Computed values

Task: estimate the r²SCAN result for RhRu₅ (Cm).
Answer: average QTAIM atomic volume of Ru 13.5 Å3 and average QTAIM atomic volume of Rh 13.8 Å3

Q: What does r²SCAN+rVV10 give for chalcopyrite CdP₂Sn (116)?
A: The surface energy per unit area is 0.87 J m⁻².

Q: What does r²SCAN with HSE06 band edges give for the point defect N_O in ordered Hf₀.₅Zr₀.₅O₂ (P2₁) (crystallographic site 2a located at 0.43, 0.14, 0.37) (remark: further charges may be stable)?
A: The charge-state transition level (3+/2+) referenced to the VBM is 1.44 eV and the charge-state transition level (3+/2+) under the CBM is 4.27 eV.

Task: estimate the r²SCAN result for LaIrCuGe2 (I-4m2).
Answer: worst-axis resistivity scaling figure of merit ρ0 × λ 19.0 ×10⁻¹⁶ Ω m²

Task: estimate the r²SCAN result for delafossite LaCuO2 (R-3m).
Answer: bulk modulus K 108 GPa
Experiment gives it a bulk modulus of 154 GPa (delafossite, powder, 298 K, 3rd-order Birch-Murnaghan fit, high-pressure XRD).

Q: What does r²SCAN+rVV10 with HSE06 band edges give for a film of La₂O₃(0001) [P-3m1] on ZnS(111)A [F-43m]?
A: The VBM of the film relative to the substrate is -1.32 eV and the CBM of the film relative to the substrate is 0.55 eV.

Task: estimate the r²SCAN+rVV10 result for Cs₃NpPb₂S₆ (C2/m).
Answer: electron effective mass at 6° from [10−1] 6.7 m_e, electron effective mass at 12° from [101] 12 m_e and electron mass parallel to the b-axis 14 m_e

Q: What does PBE give for monoclinic B2S3 (P21/c) (remark: it relaxed far from the starting structure)?
A: The lattice parameter a is 5.025 Å, the lattice parameter b is 10.943 Å, the c is 19.445 Å and the unit cell parameter beta is 90.55 degrees.

Q: What does r²SCAN + spin-orbit coupling give for AgC2N2H4S (P-1)?
A: The spin splitting of the valence band is 0.00 meV, the VB spin-splitting coefficient α is 0.00 eV Å, the conduction-electron spin splitting is 0.00 meV and the conduction-band spin-splitting coefficient α is 0.00 eV Å.

Q: What does r²SCAN+rVV10 give for AgMgSe₄Zn₂ (I-42m)?
A: The average volume per atom is 24.0 A^3/atom.

Task: estimate the PBEsol result for Cu₃HfTi (P4mm).
Answer: E_form -0.13 eV atom⁻¹

Task: estimate the r²SCAN result for ordered Ge₀.₁₂₅Si₀.₈₇₅O₂ (P3₁21).
Answer: per-atom electron population of the occupied O(2p) states 5.2 and occupied O 2p band center relative to the valence band maximum -2.56 eV

Q: What does r²SCAN give for HfPdPtIn (F-43m)?
A: The average volume per atom is 17.6 A^3/atom.

Q: What does PBE0 give for wurtzite-stannite CdCu₂GeS₄ (Pmn2₁)?
A: The computed smallest valence-to-conduction band separation at the same k-point is 2.39 eV.
In the lab, it shows a band gap of 2.05 eV (orthorhombic).

Task: estimate the r²SCAN result for BiMo₂O₈Rb (P2₁/c).
Answer: per-atom electron population of the occupied Rb(4p) states 6.0, occupied Rb 4p band center relative to the valence band maximum -8.28 eV, per-atom electron population of the occupied Bi(6s) states 1.8, occupied Bi 6s band center relative to the valence band maximum -7.87 eV, per-atom electron population of the occupied Bi(6p) states 1.1 and occupied Bi 6p band center relative to the valence band maximum -4.02 eV

Task: estimate the r²SCAN result for IrLu₆O₁₂ (R-3).
Answer: ab-plane hole mass 5.2 m_e and hole effective mass along the c axis 10 m_e